r2SCAN+rVV10 gives 4H-PbI2 (space group P6_3mc) an E_exf per unit area of 11.2 meV Å⁻².
r2SCAN+rVV10 gives Cl1 Li1 O4 (space group Pmn2_1) an E_exf per unit area of 14.7 meV Å⁻².
r2SCAN+rVV10 gives H1 O3 P1 Sn1 (space group Cc) an E_exf per unit area of 21.4 meV Å⁻², an IP of the freestanding monolayer of 6.39 eV, an areal magnetization of an isolated monolayer of 0 μB per nm², a theoretical offset of the lowest direct gap above the band gap E_g in a free-standing single layer of 0.08 eV and a theoretical band gap shift of the free-standing single layer relative to the bulk of 0.72 eV.
r2SCAN+rVV10 predicts that Br1 I1 Mg1 (space group P-3m1) has an E_exf per unit area of 11.4 meV Å⁻².
r2SCAN+rVV10 predicts that PdTa2S6 (space group C2/m) has an E_exf per unit area of 22.2 meV Å⁻².
r2SCAN+rVV10 gives Cl1 Nb1 Te1 (space group R3m) an E_exf per unit area of 18.6 meV Å⁻².
r2SCAN+D4 gives Mo1 Te2 (space group P31m) an E_exf per unit area of 17.7 meV Å⁻².
r2SCAN+rVV10 predicts that tetragonal BiOI (space group P4/nmm) has an E_exf per unit area of 17.1 meV Å⁻².
r2SCAN+D4 predicts that Ga4P3SCl (space group Pmn21) has an E_exf per unit area of 12.2 meV Å⁻².
r2SCAN+rVV10 predicts that C1 Cl2 Ti2 (space group P-3m1) has an E_exf per unit area of 18.8 meV Å⁻².
rev-vdW-DF2 predicts that SrGe2Br6 (space group R3) has an E_exf per unit area of 17.8 meV Å⁻².
r2SCAN+rVV10 predicts that Ca1 H2 S2 (space group P-3m1) (orbitals: Ca H S) has an E_exf per unit area of 16.4 meV Å⁻², a relative Ca-s weight at the valence band edge of the isolated layer of 0.0 %, a Ca d character at the valence band maximum of the free-standing monolayer of 0.0 %, a relative H-s weight at the valence band edge of the isolated layer of 0.0 %, a relative S-s weight at the valence band edge of the isolated layer of 0.0 % and a S p contribution to the monolayer valence band maximum of 99 %.
r2SCAN+rVV10 predicts that Br2 N1 V1 (space group C2/m) (orbitals: Br N V) has an E_exf per unit area of 14.3 meV Å⁻², a relative Br-s weight at the valence band edge of the isolated layer of 0.0 %, a Br p contribution to the monolayer valence band maximum of 17 %, a relative N-s weight at the valence band edge of the isolated layer of 0.0 %, a N p contribution to the monolayer valence band maximum of 0.0 % and a relative V-s weight at the valence band edge of the isolated layer of 0.0 %.
r2SCAN+rVV10 predicts that Nb1 S6 Ta2 (space group P-31m) has an E_exf per unit area of 23.8 meV Å⁻².
r2SCAN+D4 gives Br1 Cl1 Zr1 (space group P-3m1) an E_exf per unit area of 11.6 meV Å⁻².
r2SCAN+D4 gives Pt2 S2 Se1 Te1 (space group Pmc2_1) an E_exf per unit area of 24.2 meV Å⁻².
r2SCAN+rVV10 gives C3 I6 O1 Y7 (space group Pmma) an E_exf per unit area of 11.8 meV Å⁻².